crystal; space group; functional; result
Cr1 Cu1 S4 Ti1; #62; r2SCAN meta-GGA; "conventional cell volume 485.0 Å³; number of atoms in the cell 28"
antimony(III) telluride (Sb2Te3); #11; GGA-PBEsol; unit cell volume (Z = 2) 335.0 Å³